Simulation summary

When InAl2P3 in Imm2, orthorhombic is calculated with GFN1-xTB (tight binding), the cell volume (Z = 2) is 275.6 Å³.

When SnCd4SeTe4 in I4/mmm is calculated with DFT-PBEsol, the volume of the conventional unit cell (Z = 2) is 536.4 Å³.

We ran r²SCAN+D3(BJ)-ATM on Li2SiS3 in Cmc2_1, orthorhombic and found that its unit cell volume is 460.3 Å³ and its number of atoms in the cell is 24.

We ran DFT-r2SCAN on CeHf7O16 in P2, monoclinic and found that its cell volume V is 301.4 Å³ and its number of formula units Z is 1.